Crystal & Space group & Theory & Remark & Relative total energy (P42/mnm phase taken as zero) [meV/atom] \\
\hline
RhIn3 & Cmcm & optB88-vdW & doubtful: it includes the strain energy of another functional's geometry & 17.66 \\